Crystal & Symmetry & Method & Result \\
\hline
arsenic pentaselenide (As$_{2}$Se$_{5}$) & P2$_{1}$/c, #14 & DFT-r2SCAN & unit cell volume (Z = 4) 871.4 Å³ \\
PdCsPSe$_{4}$ & I4/mcm, #140 & r²SCAN+rVV10 & volume of the conventional unit cell (28 atoms) 984.5 Å³; volume per atom 35.16 Å³ \\
MoW$_{3}$B$_{2}$ & Fmm2, #42 & DFT-r2SCAN & cell volume V 293.5 Å³; number of formula units Z 4 \\
CuCa$_{15}$O$_{16}$ & Immm, #71 & r²SCAN0 & cell volume (Z = 2) 855.0 Å³ \\
VAg$_{2}$RbSe$_{4}$ & Pma2, #28 & r²SCAN+rVV10 & unit-cell volume 486.4 Å³; number of atoms in the cell 16 \\
MgPb$_{2}$Se$_{3}$ & P2$_{1}$/m, #11 & r²SCAN+rVV10 & unit cell volume 312.8 Å³; number of formula units Z 2 \\
AlGaMn$_{4}$B$_{4}$ & Cmmm, #65 & DFT-PBEsol & unit-cell volume 179.5 Å³; number of formula units Z 2 \\
CoFeBaP$_{2}$ & F222, #22 & DFT-PBEsol & unit cell volume 1025 Å³; number of atoms in the cell 60 \\